Simulation summary

r2SCAN predicts that YHf2Co3 (P4/mmm) has a cell volume V (Z = 1) of 101.5 Å³ and a volume per atom of 16.92 Å³.